{"formula": "Rh₃Ag₂Co₂", "sg": "Cm, monoclinic", "case": "in the Co₂Ag₂Cu₃ lattice", "xc": "PBEsol", "magnetic moment [μ_B/atom]": 0.59}
{"formula": "CsGe₃TaO₉", "sg": "P6̄c2, hexagonal", "xc": "r²SCAN", "cell volume per atom [Å3/atom]": 16.2}